When IrB [P-6m2] is calculated with DFT-r2SCAN, the states at the Fermi level is 0.41 per eV per atom.

When Cu2TiS2Te [Imm2] is calculated with DFT-HSE06, the computed smallest direct gap is 1.232 eV.

We ran DFT-r2SCAN on monoclinic TbYO2Te [P21/m] and found that its hole mass (along b) is 0.22 m_e, its hole mass (at 8° from the normal to the ab plane) is 2.1 m_e and its hole mass (at 8° from a) is 10 m_e.

When MnAlF5 [Immm] (+0.8% biaxial strain in the (100) plane) is calculated with DFT-r2SCAN, the lowest optical phonon at the zone centre (negative if imaginary) is 53.41 cm⁻¹.

We ran PET-OMAD-S (machine-learned potential) on tetragonal LaCuOTe (lanthanum copper oxytelluride) [P4/nmm] and found that its volume is 19.6 Å³/atom.

When rhombohedral Zr3Ru4Sn [R-3m] is calculated with DFT-r2SCAN, the field gradient Vzz (Sn) is 1.72 ×10²¹ V/m² and the field gradient's asymmetry (Sn) is 0.00.

When monoclinic Na3CrZr2S6 [C2/m] is calculated with DFT-r2SCAN, the site moments (Cr) is 3.30 μB and the site moments (Zr) is -0.17 μB.

We ran QSGW on orthorhombic La4Bi2MgO4 [Cmce] and found that its least direct gap by QSGW is 1.14 eV.